Computed values

1. Al9Cr2Ca (P6/mmm): DFT-r2SCAN nearest neighbours (Cr–Al) 2.54 Å, nearest neighbours (Ca–Ca) 2.99 Å